Simulation summary

NaTlCd<sub>2</sub>O<sub>4</sub> in I4/mmm, no. 139 by r²SCAN -> cell volume V (16 atoms) 208.8 Å³
MoP2Se2 in P3m1 by r2SCAN+D4 -> unit-cell volume 105.5 Å³, number of formula units Z 1
YCoSi in Pnma by r²SCAN -> cell volume 201.5 Å³, number of formula units Z 4
trizinc diarsenide in Pn-3m, no. 224 by r²SCAN -> unit cell volume 200.8 Å³, number of atoms in the cell 10
ZnAl<sub>2</sub>SnO<sub>6</sub> in Pc, no. 7 by r2SCAN+rVV10 -> unit cell volume 815.2 Å³, number of atoms in the cell 80
Ti2SiGeO8 in I-4m2 by SevenNet-0 (machine-learned potential) -> volume of the unit cell 250.1 Å³, number of formula units Z 2, volume per atom 10.42 Å³
V<sub>2</sub>WFe in Fm-3m, no. 225 by r2SCAN+rVV10 -> cell volume V (16 atoms) 207.3 Å³
Li2ZnMo2N4 in R-3m by PBEsol -> unit cell volume (hexagonal axes) 246.5 Å³, number of formula units Z 3
2H-carborundum in P6<sub>3</sub>mc, no. 186 by PBEsol -> volume of the conventional unit cell 41.34 Å³, number of atoms in the cell 4
Bi2Te2S in R-3m by CHGNet 0.3.0+D3(BJ) (machine-learned potential) -> conventional cell volume (hexagonal axes, 15 atoms) 456.6 Å³, volume per atom 30.44 Å³
Pb<sub>3</sub>SeO<sub>6</sub> in R-3, no. 148 by WC -> conventional cell volume (hexagonal axes) 443.0 Å³, number of formula units Z 3
Y4SbTe3S in Cm by r²SCAN -> unit cell volume 550.4 Å³, number of formula units Z 2
TiVN in P4/nmm by optB86b-vdW -> unit cell volume 65.81 Å³, number of formula units Z 2
ScAuSi in P6<sub>3</sub>mc, no. 186 by r²SCAN -> unit cell volume 106.7 Å³, number of formula units Z 2, volume per atom 17.78 Å³
Pb<sub>2</sub>PtI<sub>6</sub> in P2<sub>1</sub>/c, no. 14 by r2SCAN+rVV10 -> cell volume V 699.8 Å³, number of formula units Z 2
CdSbTe<sub>2</sub>Cl in C2/m, no. 12 by HSE06 -> volume of the conventional unit cell 646.5 Å³, number of formula units Z 4
CoNi<sub>3</sub> in P4/mmm, no. 123 by r²SCAN -> volume of the unit cell 42.18 Å³, number of atoms in the cell 4, volume per atom 10.55 Å³
NiRuAs<sub>4</sub> in C2/m, no. 12 by r²SCAN -> unit cell volume 400.3 Å³, number of atoms in the cell 24, volume per atom 16.68 Å³
Hf<sub>3</sub>Mn<sub>2</sub>Ga<sub>6</sub> in Pmmn, no. 59 by r²SCAN -> unit cell volume 363.0 Å³, number of formula units Z 2
NaCrS in P4/nmm, no. 129 by r²SCAN -> unit cell volume 108.5 Å³, number of atoms in the cell 6, volume per atom 18.09 Å³
Na<sub>2</sub>Zn<sub>3</sub>Sn<sub>2</sub>S<sub>8</sub> in P-4, no. 81 by r²SCAN -> unit-cell volume 354.1 Å³, number of atoms in the cell 15
Ir<sub>7</sub>Cu in Fm-3m, no. 225 by r²SCAN -> unit-cell volume 447.4 Å³, number of atoms in the cell 32
Pb<sub>3</sub>SnO<sub>6</sub> in R-3, no. 148 by r²SCAN -> conventional cell volume (hexagonal axes, 30 atoms) 432.2 Å³
Au2Al3 in P-3m1 by rMS-RPBEl -> volume of the unit cell (Z = 1) 88.88 Å³, volume per atom 17.78 Å³